GeSbTe3 (space group Pc, no. 7) by AMSET without the carriers' screening of phonons (r²SCAN's bands fitted to HSE06's, with spin-orbit coupling) => relative contribution of polar optical phonons to hole scattering in the pure crystal at 600 K 85 %, AMSET peak σS² along the most favorable axis divided by σS² along the least favorable axis at equal p-type doping and 600 K 2.8, (S²σ)_max for hole doping along the highest-PF axis (AMSET, T = 600 K) 2.3 μW/(cm K²), electrical conductivity σ computed with AMSET for 10¹⁹ cm⁻³ hole doping at 600 K 2 S/cm, AMSET-calculated mobility at 600 K for a hole concentration of 10¹⁹ cm⁻³ 1 cm² V⁻¹ s⁻¹